formula & space group & method & E_AFM − E_FM (RPA) [meV per magnetic atom] & exchange coupling J through a single anion (RPA) [meV] \\
\hline
KFeO2 & I-42d & the RPA on the spins' coupling (on r2SCAN+U's orbitals) & -312 & -77.9 \\